At the HSE level, high-barium disilicate(10-1) surface (O (out of SiO) termination above Ba, a half-occupied layer of O, Si (out of SiO) and O, from the bulk band edges) shows an E<sub>vac</sub> − E<sub>VBM</sub> of 6.58 eV.